DFT results

Task: estimate the r2SCAN result for Na₃Cr₃SiS₈ (space group R3̄m, #166).
Answer: E_above_hull 13 meV/atom, cohesive energy Ec 3.96 eV per atom and crystal density 3.02 g/cc

Task: estimate the r2SCAN result for Nb₂RhSi₂ (space group C2/m, #12).
Answer: Drude plasma frequency 2.52 eV, rms electron group velocity at EF 3.37 ×10⁵ m/s, product of electrical resistivity ρ and carrier mean free path λ 27.9 ×10⁻¹⁶ Ω m², lowest free-carrier plasma energy 2.32 eV, maximum plasma energy ħω_p 2.74 eV and ρλ product along the best axis 24.1 ×10⁻¹⁶ Ω m²

Q: What does r2SCAN+rVV10 give for C₂₀H₂₀Cu₅N₆O₁₄ (space group P1̄, #2)?
A: The O–H nearest-neighbor distance is 0.97 Å, the C–H nearest-neighbor distance is 1.08 Å, the C–O nearest-neighbor distance is 1.25 Å, the shortest N–N bond length is 1.32 Å, the shortest C–C bond length is 1.38 Å and the Cu–O nearest-neighbor distance is 1.89 Å.

Task: estimate the r2SCAN+rVV10 result for C₁₂H₃₈B₄N₂O₆ (space group P1̄, #2).
Answer: ΔEf -0.32 eV per atom

Task: estimate the r2SCAN result for D019 Mn3Ga (space group P63/mmc) (at 600 K).
Answer: frequency ω at which the normalized cumulative κL reaches 50% 129 cm^-1 and frequency ω at which the normalized cumulative κL reaches 90% 190 cm^-1

Task: estimate the r2SCAN result for NASICON-type TlTi₂(PO₄)₃ (T/K = 300).
Answer: κph 1.9 W/(m·K), isotopically pure κph 1.9 W/(m·K), lattice thermal conductivity at a crystallite size of 100 nm 1.8 W/(m·K), phonon thermal diffusivity 0.92 mm²/s and isochoric volumetric heat capacity 2.08 MJ/(m³ K)

Task: estimate the r2SCAN result for Mg₆IrO₈ (space group Fm3̄m, #225) (remark: the magnetic order is undecided).
Answer: highest magnetic moment on any atom 0.50 Bohr magnetons, magnetisation μ0M 0.08 T, magnitude of the spin polarization at the Fermi level 100 % and FM stabilisation energy against the most favourable competing order 2.1 meV per magnetic atom

Task: estimate the r2SCAN+rVV10 result for AlSb(110) (F4̄3m) on top of TlSbTe₂(101̄4) (R3̄m).
Answer: work of separation 0.74 J/m², shortest nearest-neighbour distance across the interface 2.67 Å and interface dipole 0.41 eV

Q: What does r2SCAN+rVV10 give for LaSc₂Te₄ (space group Cmcm, #63)?
A: The occupied Te 5s band center relative to the Fermi level is -12.19 eV, the per-atom electron population of the occupied Te(5p) states is 4.6 and the occupied Te 5p band center relative to the Fermi level is -3.82 eV.

Task: estimate the r2SCAN+SOC result for Cd₄TeSeS₂ (space group I4̄2m, #121) (remark: The undoped crystal's own electrons and holes change the coefficient by 10 μV/K or more up to 10¹⁸ per cm³ at 900 K, and the second set's often at heavier doping and lower temperature too. Those values hang on the gap, and on giving electrons and holes the same relaxation time. r2SCAN usually makes a gap too narrow. HSE06 gives these bands a gap of 1.44 eV).
Answer: Seebeck coefficient at zero doping and T = 600 K -629 uV/K and Seebeck coefficient at zero doping and T = 900 K -420 uV/K

Task: estimate the rMGGAC result for a (110) surface slab of PdAl₂ (slab thickness of about 15 Å).
Answer: work function φ 4.44 eV

Task: estimate the r2SCAN+SOC result for VNi9Cu2 (space group P4/mmm).
Answer: spin-only magnetisation 0.31 T

Task: estimate the PBEsol result for Ge₂Sn₅Si (space group Cmm2, #35) ((001) biaxial strain, ε = -3%).
Answer: softest optical mode frequency at q = 0 (negative if unstable) 36.29 cm^-1

Task: estimate the r2SCAN+U result for CsMnInF₆ (space group Imma, #74).
Answer: density of states effective mass for electrons 0.60 mₑ, CB effective density of states at 300 K 1.2e+19 cm^-3, E(next same-spin CB) − E(lowest CB) 2.50 eV, hole effective mass 34 mₑ, DOS effective mass m*_DOS (holes) 18 mₑ and valence band effective density of states Nv at 300 K 1.8e+21 cm^-3

Task: estimate the HSE06 result for MgWF₆ (space group R3̄, #148).
Answer: magnitude of the largest W magnetic moment within atomic spheres 0.96 Bohr magnetons

Q: What does r2SCAN give for CaNiAs₂ (space group Cmcm, #63)?
A: The average partial charge on calcium by Bader partitioning is 1.43 e, the average partial charge on nickel by Bader partitioning is -0.10 e and the average partial charge on arsenic by Bader partitioning is -0.67 e.